Calculated properties

## ScNi4Au (F-43m)
r2SCAN meta-GGA results
real part of the relative permittivity at 633 nm: -13
ε2 at 633 nm: 23

## V4Ru3Co (P4/mmm)
DFT (PBEsol) results
K0: 261 GPa

## Ba2CaUO6 (C2/m), U vacancy defect (Vac_U), at the allowed chemical potentials that minimize its formation energy
r2SCAN with HSE06 band edges results
remark: further charges may be stable
midgap formation energy: 6.47 eV

## HoCrTeO6 (P-31c), gap: own, wavelength: 248, period: 100, width: 30, height: 150
r2SCAN+U+rVV10, with independent particles results
n_film(248 nm): 2.62
optical constant k of the film at 248 nm: 0.23